Calculated properties

According to r2SCAN meta-GGA, Ag2GaBS4 in I-4 has a D_calc of 4.69 g/cm3, an energy relative to competing phases of 22 meV atom⁻¹ and an E_coh of 3.79 eV/atom.
At the r2SCAN+rVV10 level, C14H10CdN6Zn in Cccm shows a D_calc of 1.67 g/cm3.
At the r2SCAN meta-GGA level, HfO in C2/m (no spin) shows a D_calc of 11.52 g/cm3, an E_coh of 7.42 eV/atom and a DOS at EF of 0.145 per eV per atom.
At the r2SCAN meta-GGA level, Ta5VPdAu in Pmm2 (1 + 1 superlattice) shows a D_calc of 15.35 g/cm3, a mean nearest-neighbour (NN) spacing of 2.625 Å, a unit-cell parameter a of 5.162 Å, a b-axis lattice constant of 5.173 Å, a cell parameter along the c axis of 5.101 Å and a mean interatomic distance between gold and its 12 nearest neighbouring atoms of 2.880 Å.
At the r2SCAN meta-GGA level, tetragonal Nb₉Ba₃O₁₄Br in P4mm shows a D_calc of 6.58 g/cm3, an E_coh of 6.51 eV/atom and a DOS at EF of 0.168 per eV per atom.
According to r2SCAN+U, Cu3PdO4 in Pmmm has a D_calc of 6.67 g/cm3.
At the r2SCAN+rVV10 level, 2H-tungsten sulfoselenide shows a D_calc of 8.46 g/cm3, an energy relative to competing phases of 7 meV atom⁻¹ and an E_coh of 5.48 eV/atom.
According to r2SCAN meta-GGA, trigonal Bi₂Ge₂Se₅ in P-3m1 has a D_calc of 6.61 g/cm3, an energy relative to competing phases of 52 meV atom⁻¹ and an E_coh of 3.07 eV/atom.
According to r2SCAN meta-GGA, monoclinic BiLaO₄ in P2₁/c has a D_calc of 7.64 g/cm3, an energy relative to competing phases of -15 meV atom⁻¹ and an E_coh of 5.10 eV/atom.
At the r2SCAN meta-GGA level, tetragonal Sc₄GeTe₃ in I4/mmm shows a D_calc of 5.38 g/cm3, an energy relative to competing phases of 49 meV atom⁻¹, an E_coh of 4.58 eV/atom and a DOS at EF of 0.48 per eV per atom.
According to r2SCAN+rVV10, triclinic BAsO₃Se in P1 has a D_calc of 3.71 g/cm3, an energy relative to competing phases of 55 meV atom⁻¹ and an E_coh of 5.00 eV/atom.
According to r2SCAN meta-GGA, hexagonal Mg₃SbN in P6₃/mmc has a D_calc of 3.88 g/cm3, an E_coh of 3.09 eV/atom and a DOS at EF of 0.118 per eV per atom.
According to r2SCAN meta-GGA, ZnAl2GeN4 in I-42m has a D_calc of 4.73 g/cm3, an energy relative to competing phases of 9 meV atom⁻¹ and an E_coh of 4.93 eV/atom.
At the r2SCAN meta-GGA level, triclinic AgMoBaP₃ in P-1 shows a D_calc of 5.83 g/cm3, an energy relative to competing phases of 99 meV atom⁻¹, an E_coh of 4.09 eV/atom and a DOS at EF of 0.22 per eV per atom.
According to r2SCAN meta-GGA, a-W₀.₆₆Ni₀.₃₄ (remark: a learned potential made the glass) has a material density of 16.394 g/cm3, a mean number of nearest neighbours of 12.453, an average bond length of 2.739 Å and a formation energy of 0.280 eV/atom.
According to r2SCAN meta-GGA, monoclinic calcium pyrotantalate in P2₁/c has a D_calc of 5.74 g/cm3, an energy relative to competing phases of 146 meV atom⁻¹ and an E_coh of 6.81 eV/atom.
Experimentally, MnNb2O6 (Pbcn) has a density of 5.28 g/cm³ (manganocolumbite). According to r2SCAN+rVV10, columbite manganese niobate has a D_calc of 5.37 g/cm3, an energy relative to competing phases of -59 meV atom⁻¹ and an E_coh of 6.59 eV/atom.
According to r2SCAN+U, Ca3V17O20 in C2/m has a D_calc of 5.14 g/cm3 and an energy relative to competing phases of 40 meV atom⁻¹.
At the r2SCAN+U+rVV10 level, trigonal MoSeF₇ in P-3m1 shows a D_calc of 3.60 g/cm3, an energy relative to competing phases of 145 meV atom⁻¹ and a DOS at EF of 0.30 per eV per atom.
According to r2SCAN+rVV10, melt-quenched amorphous Nb₀.₃₉Si₀.₃₇Ge₀.₂₄O₂.₁₉₅ (remark: a learned potential made the glass) has a material density of 3.245 g/cm3, an elastic modulus (E) of 54.511 GPa, a mean coordination of the cations of 4.503, an average bond length of 1.788 Å and a formation energy of -2.605 eV/atom.
According to DFT (PBEsol), LuTiSi in I4/mmm has a D_calc of 7.40 g/cm3, an energy relative to competing phases of 38 meV atom⁻¹ and a DOS at EF of 1.25 per eV per atom.
At the HSE06 hybrid DFT level, trigonal WZrSrO₆ in P312 shows a D_calc of 5.755 g/cm3, a mean nearest-neighbour (NN) spacing of 2.010 Å, a unit-cell parameter a of 5.370 Å, a cell parameter along the c axis of 5.300 Å and an average nearest-neighbor distance at the 6-coordinate W site of 1.920 Å.
At the r2SCAN meta-GGA level, NbAu in Cmme shows a D_calc of 13.63 g/cm3, an energy relative to competing phases of 41 meV atom⁻¹, an E_coh of 5.07 eV/atom and a DOS at EF of 0.63 per eV per atom.
According to r2SCAN+rVV10, O3-type sodium cobalt oxide has a D_calc of 5.15 g/cm3, an energy relative to competing phases of -59 meV atom⁻¹ and an E_coh of 4.59 eV/atom.
In experiments on FePt (tetraferroplatinum, P4/mmm), the density is 15.07 g/cm³. At the r2SCAN meta-GGA level, FePt in I41/amd shows a D_calc of 14.90 g/cm3, an E_coh of 5.45 eV/atom and a DOS at EF of 0.737 per eV per atom.
At the r2SCAN meta-GGA level, orthorhombic MnBiCa₂Te₄ in Imma shows a D_calc of 5.67 g/cm3, an energy relative to competing phases of 124 meV atom⁻¹, an E_coh of 3.39 eV/atom and a DOS at EF of 0.22 per eV per atom.
At the r2SCAN meta-GGA level, trigonal Au₄Ge₄BiSb₃ in P3m1 shows a D_calc of 10.25 g/cm3, a mean nearest-neighbour (NN) spacing of 2.691 Å, a unit-cell parameter a of 7.883 Å, a cell parameter along the c axis of 4.975 Å, a mean interatomic distance between bismuth and its 6 nearest neighbouring atoms of 2.964 Å and a mean interatomic distance between antimony and its 6 nearest neighbouring atoms of 2.901 Å.
According to r2SCAN+rVV10, melt-quenched amorphous As₀.₁₆S₀.₈₄ (remark: a learned potential made the glass) has a material density of 2.366 g/cm3, an elastic modulus (E) of 9.439 GPa, a mean number of nearest neighbours of 2.160, an average bond length of 2.155 Å and a formation energy of 0.026 eV/atom.
At the r2SCAN meta-GGA level, orthorhombic calcium zirconium selenide in Pnma shows a D_calc of 4.84 g/cm3, an energy relative to competing phases of 65 meV atom⁻¹ and an E_coh of 4.88 eV/atom.
According to r2SCAN+rVV10, monoclinic K₅As₄ in P2₁ has a D_calc of 2.64 g/cm3, an energy relative to competing phases of 94 meV atom⁻¹, an E_coh of 2.36 eV/atom and a DOS at EF of 0.12 per eV per atom.
At the r2SCAN+rVV10 level, amorphous Y83Si17 oxide (remark: a learned potential made the glass) shows a material density of 4.75 g/cm3.
According to r2SCAN meta-GGA, orthorhombic VHf₃Si₄ in Pmmm has a D_calc of 8.884 g/cm3, a mean nearest-neighbour (NN) spacing of 2.634 Å, a unit-cell parameter a of 3.735 Å, a b-axis lattice constant of 4.626 Å, a cell parameter along the c axis of 7.558 Å and an average nearest-neighbor distance at the 12-coordinate Hf site of 2.883 Å.